DFT results

Al12NbZr3 in P4mm, #99
functional: r2SCAN meta-GGA
ε1 at 633 nm: 4.9
ε″(633 nm): 29

L12 Rh3Ti
functional: r2SCAN meta-GGA
ε1 at 633 nm: -1.6
ε″(633 nm): 43

Bi4CuNiLa2 in P-4m2, #115
functional: r2SCAN+rVV10
ε1 at 633 nm: 4.3
ε″(633 nm): 15

Al7Pd4Sr3 in C2/m, #12
functional: r2SCAN meta-GGA
ε1 at 633 nm: -5.5
ε″(633 nm): 11